Simulation summary

| formula | space group | theory | result |
|---|---|---|---|
| Freon 13 | No. 36 | HSE06+D3 | calculated least direct gap 8.51 eV; density 1.97 g/cm³; energy above competing phases 25 meV/atom |
| PtGdSbO6 | No. 149 | r2SCAN meta-GGA | volume 13 Å³/atom |
| PdRhB | No. 43 | r2SCAN meta-GGA | plasma frequency 3.62 eV; rms Fermi velocity 3.89 ×10⁵ m/s; resistivity times mean free path 15.7 ×10⁻¹⁶ Ω m²; lowest plasma frequency 3.16 eV; highest plasma frequency 4.10 eV; resistivity times mean free path along best axis 12.6 ×10⁻¹⁶ Ω m² |
| Ti3FeSr6O14 | No. 99 | r2SCAN+U | nearest neighbours (Fe–O) 1.91 Å; nearest neighbours (Ti–O) 1.95 Å; nearest neighbours (Sr–O) 2.47 Å |